First-principles data

compound	space group	system	functional	result
ordered Hg0.25Zn0.75SiAs2	P-4	-	r²SCANh, of the electrons alone, at long wavelengths	birefringence 0.003; n 3.311
CaNiSi2	P6_3/mmc	(11-20) surface plane, t_film = 3.8 Å	HISS	electron work function 3.90 eV